Formula & Symmetry & Theory & Result \\
\hline
rhombohedral Ca1 Mg2 O6 W1 & R3, no. 146 & r2SCAN & 5d-projected electron count per W site in the occupied bands 3.0; VBM-referenced center of mass of the occupied W 5d partial DOS -4.22 eV; 2p-projected electron count per O site in the occupied bands 5.2; VBM-referenced center of mass of the occupied O 2p partial DOS -2.03 eV \\
W2SeS3 & Pm & r2SCAN+rVV10 and r2SCAN & α$_h$ 0.008; binding energy of the hole polaron 0.27 meV; polaronic hole mass 0.71 m_e; effective LO phonon energy ħω_LO 33 meV \\